SbF3 (space group Ama2) by HSE06+D3 => lowest zone-centre optic mode frequency (negative when imaginary) 66.29 cm⁻¹
Hg4SSe3 (space group Cm) by r2SCAN meta-GGA => density ρ 7.756 g cm⁻³, mean nearest-neighbour distance 2.625 angstrom, lattice parameter a 16.01 angstrom, cell parameter along the b axis 4.328 angstrom, lattice constant c 7.489 angstrom, conventional-cell β 117.9 °
C8H6Cl2CuN2 (space group C2/m) by r2SCAN+rVV10 => effective hole mass parallel to b 3.5 m0
Ni3VS4 (space group P-43m) by r2SCAN meta-GGA => nickel site moment 0.77 μ_B, vanadium site moment -0.03 μ_B, sulfur site moment 0.10 μ_B